{"compound": "CaCuMg14O16", "space_group": "P4/mmm", "method": "r²SCAN shifted to the HSE06 gap", "computed absorption onset relative to the band gap [eV]": 0.69, "E_onset (direct absorption, α = 10/μm) [eV]": 3.12, "direct absorption coefficient at 589 nm [per μm]": 0.00, "ideal solar cell efficiency for a 0.5 μm thick absorber with direct absorption only [%]": 2.3}